DFT results

When Zr2CrN [#166] is calculated with PBEsol, the c12 is 79.09 GPa, the c13 is 63.48 GPa, the c33 is 205.5 GPa, the c44 is 36.18 GPa, the largest atomic spin magnetic moment is 1.792 Bohr magnetons and the ν (Hill average) is 0.300.